First-principles data

GeSb2Se6 (space group P-1) by r2SCAN+rVV10 → unit cell volume 488.7 Å³, number of formula units Z 2
Pt3STe4Se (space group R3) by r2SCAN+D3(BJ) → unit-cell volume (hexagonal axes) 622.5 Å³, number of atoms in the cell 27
Bi2Mo2O9 (space group P21/c) by PBE+D3 (remark: D3 may have made this false) → cell volume V 1549 Å³, number of formula units Z 8, volume per atom 14.89 Å³
YPtAl (space group Pnma, No. 62) by PBE → unit cell volume (12 atoms) 238.2 Å³
Mn₂ZnN (space group Cmcm, No. 63) by r2SCAN → unit cell volume (16 atoms) 188.3 Å³
CuAuZnSnSe₄ (space group I4̄, No. 82) by PBEsol → cell volume (Z = 2) 383.8 Å³
NbIrGe (space group Pnma) by r2SCAN → unit cell volume (12 atoms) 187.2 Å³
Nb5Ru (space group Cmmm) by PET-OMAD-S (machine-learned potential) → unit cell volume 201.0 Å³, number of atoms in the cell 12
monoclinic Cu₆Sn₅ by AM05 → volume of the unit cell 763.4 Å³, number of formula units Z 4
NiCoTe₂ (space group Ibam, No. 72) by r2SCAN+rVV10 → volume of the unit cell (16 atoms) 343.7 Å³, volume per atom 21.48 Å³
BiScO₂ (space group P1̄, No. 2) by r2SCAN+rVV10 → unit-cell volume 804.0 Å³, number of formula units Z 12
La₃Au₂Pb₄ (space group C2/m, No. 12) by r2SCAN+SOC → unit cell volume 532.8 Å³, number of atoms in the cell 18
Hf₃Ti₂S₅Se₅ (space group Cm, No. 8) by r2SCAN+D3(BJ) → unit cell volume 682.2 Å³, number of formula units Z 2
NaV₂O₄ (space group C2/c, No. 15) by PBE+U → unit cell volume (Z = 4) 346.9 Å³
Cu2C2N2SeS (space group Pm) by HSE06 → conventional cell volume 153.5 Å³, number of atoms in the cell 8
Rh₄Zn₃Al (space group I4/mmm, No. 139) by SevenNet-l3i5 (machine-learned potential) → unit-cell volume 221.7 Å³, number of formula units Z 2
GeF₂ (space group Pnma, No. 62) by r2SCAN → cell volume 196.7 Å³, number of formula units Z 4
NbWMo₂ (space group Cmmm, No. 65) by PBEsol → unit-cell volume 126.9 Å³, number of atoms in the cell 8, volume per atom 15.86 Å³
TaNbN₂ (space group P2/m, No. 10) by r2SCAN → conventional cell volume 129.4 Å³, number of atoms in the cell 12
LaFe₂PN (space group Cmcm, No. 63) by HSE06 → cell volume 262.7 Å³, number of formula units Z 4, volume per atom 13.13 Å³
Nb₃WO₈ (space group Pm3̄m, No. 221) by vdW-DF-cx → volume of the conventional unit cell 123.0 Å³, number of formula units Z 1, volume per atom 10.25 Å³
NaFeS₂ (space group I4̄2d, No. 122) by PBE → volume of the unit cell (Z = 4) 367.4 Å³, volume per atom 22.96 Å³
Co₂IrPtAl₁₂ (space group Pm, No. 6) by PET-OMat-S (machine-learned potential) → cell volume V (16 atoms) 243.8 Å³
B2 VMn by r2SCAN → unit-cell volume 26.34 Å³, number of formula units Z 1
LaAl2 (space group P63/mmc) by r2SCAN → cell volume V 270.1 Å³, number of atoms in the cell 12, volume per atom 22.51 Å³
YScIn2N4 (space group P4mm) by SevenNet-l3i5+D3(BJ) (machine-learned potential) → unit-cell volume (Z = 1) 103.4 Å³
Hf₂CSb (space group P6₃/mmc, No. 194) by optPBE-vdW → unit cell volume 141.4 Å³, number of atoms in the cell 8, volume per atom 17.67 Å³
2H-SnS₂ (space group P3̄m1, No. 164) by PET-MAD-S 1.6+D3(BJ) (machine-learned potential) → unit cell volume (Z = 1) 68.68 Å³, volume per atom 22.89 Å³
Pb₈La₄V₅S₂₂ (space group P1̄, No. 2) by r2SCAN+rVV10 → conventional cell volume (Z = 1) 881.4 Å³
Hf2TaVS8 (space group P3m1) by rVV10 → unit-cell volume (12 atoms) 250.3 Å³, volume per atom 20.86 Å³
NbVW2 (space group P2/m) by PBE → cell volume 127.2 Å³, number of formula units Z 2
Zr₂CrWTa₄C₈ (space group P1̄, No. 2) by PBEsol (remark: doubtful: it relaxed to a cell whose proportions differ from the given one's by over 8%) → cell volume V 175.9 Å³, number of atoms in the cell 16